Computed values

Measurements on Si (Fd-3m) find a Grüneisen parameter of 0.44 (single crystal, 300 K). Calculations on BC8 Si with PBEsol (remark: doubtful: the k-mesh, or the interpolation on it, may be too coarse) yield a Grüneisen parameter at room temperature of 0.008.